Simulation summary

We ran DFT-r2SCAN on Tl4CdPu3O12 (Im-3m) and found that its electron density of states mass is 8.1 m_e, its effective density of conduction states at 300 K is 5.8e+20 per cm³, its distance to the next conduction band of its spin is 0.00 eV, its distance to the conduction bottom of the other spin is 1.09 eV, its hole mass is 1.5 m_e and its hole density of states mass is 1.4 m_e.
When Na4MgNi4O10 (P1) is calculated with r2SCAN+U, the electron density of states mass is 1.9 m_e, the effective density of conduction states at 300 K is 6.7e+19 per cm³, the distance to the next conduction band of its spin is 0.10 eV, the distance to the conduction bottom of the other spin is 0.29 eV, the hole mass is 10 m_e and the hole density of states mass is 8.1 m_e.
When GaAlSeS (P3m1) is calculated with r2SCAN+rVV10, the electron density of states mass is 1.4 m_e, the effective density of conduction states at 300 K is 4e+19 per cm³, the distance to the next conduction band is 0.97 eV, the hole mass is 0.57 m_e, the hole density of states mass is 1.4 m_e and the effective density of valence states at 300 K is 4.3e+19 per cm³.
We ran r2SCAN+rVV10 on Cs2TcICl5 (I4mm) and found that its electron density of states mass is 8.9 m_e, its effective density of conduction states at 300 K is 6.6e+20 per cm³, its distance to the next conduction band of its spin is 0.00 eV, its hole mass is 2.3 m_e, its hole density of states mass is 3.4 m_e and its effective density of valence states at 300 K is 1.6e+20 per cm³.
When C11H13ClN2O5S (P-1) is calculated with r2SCAN+rVV10, the electron density of states mass is 8.6 m_e, the effective density of conduction states at 300 K is 6.3e+20 per cm³, the distance to the next conduction band is 0.06 eV, the hole mass is 11 m_e, the hole density of states mass is 8.4 m_e and the effective density of valence states at 300 K is 6.1e+20 per cm³.
When KAgGaF6 (C2) is calculated with DFT-r2SCAN, the electron density of states mass is 7.8 m_e, the effective density of conduction states at 300 K is 5.5e+20 per cm³, the distance to the next conduction band of its spin is 4.34 eV, the distance to the conduction bottom of the other spin is 3.81 eV, the hole mass is 10 m_e and the hole density of states mass is 6.7 m_e.
When Rb2BiF7 (C2/c) is calculated with DFT-r2SCAN, the electron density of states mass is 1.3 m_e, the effective density of conduction states at 300 K is 3.7e+19 per cm³, the distance to the next conduction band is 0.49 eV, the hole mass is 24 m_e, the hole density of states mass is 24 m_e and the effective density of valence states at 300 K is 2.9e+21 per cm³.
When TlFeO3 (Pnma) is calculated with r2SCAN+U, the electron density of states mass is 0.27 m_e, the effective density of conduction states at 300 K is 3.5e+18 per cm³, the distance to the next conduction band of its spin is 1.60 eV, the hole mass is 1.2 m_e, the hole density of states mass is 1.9 m_e and the effective density of valence states at 300 K is 6.3e+19 per cm³.
When RbCu3Se2 (P-3m1) is calculated with r2SCAN+rVV10, the electron density of states mass is 0.54 m_e, the effective density of conduction states at 300 K is 1e+19 per cm³, the distance to the next conduction band is 0.72 eV, the hole mass is 0.83 m_e, the hole density of states mass is 1.3 m_e and the effective density of valence states at 300 K is 3.9e+19 per cm³.
When RbMn(CN)3 (P21/c) is calculated with DFT-r2SCAN, the electron density of states mass is 1.9 m_e, the effective density of conduction states at 300 K is 6.7e+19 per cm³, the distance to the next conduction band of its spin is 0.00 eV, the distance to the conduction bottom of the other spin is 2.25 eV, the hole mass is 2.7 m_e and the hole density of states mass is 1.6 m_e.
We ran r2SCAN+rVV10 on C4H13Na5O16P2 (C2/c) and found that its electron density of states mass is 3.9 m_e, its effective density of conduction states at 300 K is 1.9e+20 per cm³, its distance to the next conduction band is 0.00 eV, its hole mass is 45 m_e, its hole density of states mass is 19 m_e and its effective density of valence states at 300 K is 2.1e+21 per cm³.
When Cs2LaTa6O3Br15 (P-31c) is calculated with r2SCAN+rVV10, the electron density of states mass is 3.8 m_e, the effective density of conduction states at 300 K is 1.8e+20 per cm³, the distance to the next conduction band is 0.00 eV, the hole mass is 24 m_e, the hole density of states mass is 14 m_e and the effective density of valence states at 300 K is 1.3e+21 per cm³.
We ran r2SCAN+rVV10 on KGdHgTe3 (Cmcm) and found that its electron density of states mass is 0.28 m_e, its effective density of conduction states at 300 K is 3.7e+18 per cm³, its distance to the next conduction band of its spin is 0.30 eV, its hole mass is 0.48 m_e, its hole density of states mass is 0.73 m_e and its effective density of valence states at 300 K is 1.6e+19 per cm³.
We ran r2SCAN+rVV10 on C8H13CuN5O7 (P-1) and found that its electron density of states mass is 15 m_e, its effective density of conduction states at 300 K is 1.4e+21 per cm³, its distance to the next conduction band of its spin is 0.00 eV, its distance to the conduction bottom of the other spin is 1.56 eV, its hole mass is 40 m_e and its hole density of states mass is 11 m_e.
We ran r2SCAN+U on Co4Ta2O9 (P-3c1) and found that its electron density of states mass is 20 m_e, its effective density of conduction states at 300 K is 2.3e+21 per cm³, its distance to the next conduction band of its spin is 0.00 eV, its hole mass is 22 m_e, its hole density of states mass is 23 m_e and its effective density of valence states at 300 K is 2.7e+21 per cm³.
When BaCoN3 (C2/m) is calculated with DFT-r2SCAN, the electron density of states mass is 5.8 m_e, the effective density of conduction states at 300 K is 3.5e+20 per cm³, the distance to the next conduction band of its spin is 0.03 eV, the hole mass is 1.4 m_e, the hole density of states mass is 4.3 m_e and the effective density of valence states at 300 K is 2.3e+20 per cm³.
We ran DFT-r2SCAN on PuZnPO (R-3m) and found that its electron density of states mass is 2.0 m_e, its effective density of conduction states at 300 K is 6.9e+19 per cm³, its distance to the next conduction band of its spin is 0.13 eV, its hole mass is 1.7 m_e, its hole density of states mass is 5.3 m_e and its effective density of valence states at 300 K is 3e+20 per cm³.
When KGa3Br8 (C2/m) is calculated with r2SCAN+rVV10, the electron density of states mass is 2.7 m_e, the effective density of conduction states at 300 K is 1.1e+20 per cm³, the distance to the next conduction band is 0.13 eV, the hole mass is 3.9 m_e, the hole density of states mass is 8.9 m_e and the effective density of valence states at 300 K is 6.6e+20 per cm³.
When CsIn2CrF6 (Pnnm) is calculated with r2SCAN+U, the electron density of states mass is 0.75 m_e, the effective density of conduction states at 300 K is 1.6e+19 per cm³, the distance to the next conduction band of its spin is 0.36 eV, the distance to the conduction bottom of the other spin is 0.51 eV, the hole mass is 6.0 m_e and the hole density of states mass is 5.8 m_e.
When Ag2Mg(SeO3)2 (C2/m) is calculated with DFT-r2SCAN, the electron density of states mass is 1.3 m_e, the effective density of conduction states at 300 K is 3.9e+19 per cm³, the distance to the next conduction band is 2.03 eV, the hole mass is 1.6 m_e, the hole density of states mass is 2.4 m_e and the effective density of valence states at 300 K is 9.5e+19 per cm³.
When Sr2VS4 (P21/m) is calculated with r2SCAN+rVV10, the electron density of states mass is 11 m_e, the effective density of conduction states at 300 K is 8.9e+20 per cm³, the distance to the next conduction band of its spin is 0.01 eV, the hole mass is 3.2 m_e, the hole density of states mass is 4.4 m_e and the effective density of valence states at 300 K is 2.3e+20 per cm³.
We ran DFT-r2SCAN on AgRhS2 (P3m1) and found that its electron density of states mass is 1.1 m_e, its effective density of conduction states at 300 K is 3e+19 per cm³, its distance to the next conduction band is 1.37 eV, its hole mass is 1.3 m_e, its hole density of states mass is 4.8 m_e and its effective density of valence states at 300 K is 2.7e+20 per cm³.
When C18H22Cl4N6O4Pt (P-1) is calculated with r2SCAN+rVV10, the electron density of states mass is 13 m_e, the effective density of conduction states at 300 K is 1.2e+21 per cm³, the distance to the next conduction band is 0.00 eV, the hole mass is 18 m_e, the hole density of states mass is 11 m_e and the effective density of valence states at 300 K is 9.2e+20 per cm³.
When Nd3VO4Se3 (Pm) is calculated with DFT-r2SCAN, the electron density of states mass is 2.4 m_e, the effective density of conduction states at 300 K is 9.5e+19 per cm³, the distance to the next conduction band of its spin is 0.02 eV, the distance to the conduction bottom of the other spin is 0.30 eV, the hole mass is 5.5 m_e and the hole density of states mass is 5.3 m_e.
When Li3AlSiO5 (Pna21) is calculated with DFT-r2SCAN, the electron density of states mass is 0.54 m_e, the effective density of conduction states at 300 K is 1e+19 per cm³, the distance to the next conduction band is 0.38 eV, the hole mass is 7.6 m_e, the hole density of states mass is 11 m_e and the effective density of valence states at 300 K is 9.5e+20 per cm³.
When Rb2K2BeAs2 (R-3m) is calculated with r2SCAN+rVV10, the electron density of states mass is 0.29 m_e, the effective density of conduction states at 300 K is 3.9e+18 per cm³, the distance to the next conduction band is 1.79 eV, the hole mass is 2.7 m_e, the hole density of states mass is 6.3 m_e and the effective density of valence states at 300 K is 4e+20 per cm³.
When NaAlSeS (I212121) is calculated with DFT-r2SCAN, the electron density of states mass is 0.28 m_e, the effective density of conduction states at 300 K is 3.7e+18 per cm³, the distance to the next conduction band is 0.46 eV, the hole mass is 1.7 m_e, the hole density of states mass is 3.4 m_e and the effective density of valence states at 300 K is 1.6e+20 per cm³.
We ran r2SCAN+rVV10 on Zr6CBr12 (R-3) and found that its electron density of states mass is 5.0 m_e, its effective density of conduction states at 300 K is 2.8e+20 per cm³, its distance to the next conduction band is 0.05 eV, its hole mass is 2.4 m_e, its hole density of states mass is 6.8 m_e and its effective density of valence states at 300 K is 4.5e+20 per cm³.
We ran r2SCAN+U on Mn3O4F2 (P-1) and found that its electron density of states mass is 1.7 m_e, its effective density of conduction states at 300 K is 5.5e+19 per cm³, its distance to the next conduction band of its spin is 0.52 eV, its hole mass is 3.8 m_e, its hole density of states mass is 6.4 m_e and its effective density of valence states at 300 K is 4e+20 per cm³.
We ran DFT-r2SCAN on BaPuO4(OH)·H2O (P-1) and found that its electron density of states mass is 8.9 m_e, its effective density of conduction states at 300 K is 6.6e+20 per cm³, its distance to the next conduction band of its spin is 0.01 eV, its distance to the conduction bottom of the other spin is 0.04 eV, its hole density of states mass is 26 m_e and its effective density of valence states at 300 K is 3.3e+21 per cm³.
When BaLaCuCmO5 (Cmmm) is calculated with DFT-r2SCAN, the electron density of states mass is 6.0 m_e, the effective density of conduction states at 300 K is 3.7e+20 per cm³, the distance to the next conduction band of its spin is 0.28 eV, the hole mass is 17 m_e, the hole density of states mass is 8.4 m_e and the effective density of valence states at 300 K is 6.1e+20 per cm³.
We ran r2SCAN+rVV10 on OsBr2F2 (Cmmm) and found that its electron density of states mass is 4.6 m_e, its effective density of conduction states at 300 K is 2.5e+20 per cm³, its distance to the next conduction band of its spin is 0.13 eV, its hole mass is 1.3 m_e, its hole density of states mass is 2.2 m_e and its effective density of valence states at 300 K is 8.1e+19 per cm³.